Calculations on cubic SnCs2I6 (Fm-3m, cubic) with MACE-MPA-0+D3(BJ) (machine-learned potential) yield a cell volume (Z = 4) of 1594 Å³.

Calculations on alpha-LiFeO2-type InLiO2 with r2SCAN yield a cell volume (16 atoms) of 174.4 Å³.

With r2SCAN, we obtain for monoclinic Au3Ag2Pt2 (C2/m, monoclinic) a cell volume (14 atoms) of 233.8 Å³.

Calculations on hexagonal Mn6LiSb6 (P-62m, hexagonal) with r2SCAN yield a cell volume of 271.3 Å³ and a number of atoms in the cell of 13.

With PET-OMat-S (machine-learned potential), we obtain for tetragonal SnMgLi2Te4 (I-4, tetragonal) a cell volume of 539.4 Å³ and a number of formula units Z of 2.

Calculations on Co4IrPtNi2Si8 (Cm) with PBE yield a cell volume of 409.1 Å³ and a number of atoms in the cell of 32.

Calculations on Fr6Se2IBr (P-6m2) with MS-PBEl yield a cell volume (10 atoms) of 654.0 Å³.

With r2SCAN0, we obtain for Th7Rh3 (P63mc) a cell volume of 545.8 Å³ and a number of atoms in the cell of 20.

Calculations on rhombohedral AlAgS2 (R-3m, rhombohedral) with PBEsol yield a cell volume (hexagonal axes) of 231.4 Å³ and a number of formula units Z of 3.

Calculations on Sc4AuC3 (P63/mmc) with r2SCAN yield a cell volume (Z = 2) of 237.9 Å³.

With PBEsol, we obtain for Sr2CaAu (Amm2) a cell volume of 305.7 Å³ and a number of formula units Z of 2.

With r2SCAN+rVV10, we obtain for orthorhombic Bi4Y5Te (Immm, orthorhombic) a cell volume (Z = 2) of 614.6 Å³.

Calculations on tetragonal VZrSi (P4/nmm, tetragonal) with PBE yield a cell volume (6 atoms) of 98.46 Å³.

Calculations on monoclinic IrCu3O5 (P21/c, monoclinic) with r2SCAN yield a cell volume (36 atoms) of 372.6 Å³ and a volume per atom of 10.35 Å³.

Calculations on Al2ScInN4 (P4mm) with PBEsol yield a cell volume (8 atoms) of 82.39 Å³ and a volume per atom of 10.30 Å³.

With PBE+D3(BJ), we obtain for zinc-blende InN a cell volume (Z = 4) of 128.0 Å³.

With r2SCAN, we obtain for TaPd3Zn2 (P4/mmm) a cell volume of 87.72 Å³, a number of formula units Z of 1 and a volume per atom of 14.62 Å³.

Calculations on triclinic PuAgLi2Br8 (P-1, triclinic) with r2SCAN+U yield a cell volume of 364.8 Å³, a number of atoms in the cell of 12 and a volume per atom of 30.40 Å³.

With PBEsol, we obtain for monoclinic NiPd2PtSi4 (Pm, monoclinic) a cell volume of 111.9 Å³ and a number of atoms in the cell of 8.

With r2SCAN+rVV10, we obtain for monoclinic ZrHfS4 (P2/m, monoclinic) a cell volume of 274.5 Å³ and a number of formula units Z of 2.

With PBEsol, we obtain for LaRe4Ge2 (Pnnm) a cell volume (14 atoms) of 237.4 Å³ and a volume per atom of 16.96 Å³.

With r2SCAN, we obtain for Nb2AuC (R-3m) a cell volume (hexagonal axes, 12 atoms) of 180.4 Å³ and a volume per atom of 15.03 Å³.

With HSE06+D3, we obtain for tetragonal SnCd2SiAs4 (I-4, tetragonal) a cell volume (16 atoms) of 400.0 Å³.

With r2SCAN+rVV10, we obtain for orthorhombic ZnAc2Rb2Te5 (Cmcm, orthorhombic) a cell volume of 1630 Å³, a number of atoms in the cell of 40 and a volume per atom of 40.76 Å³.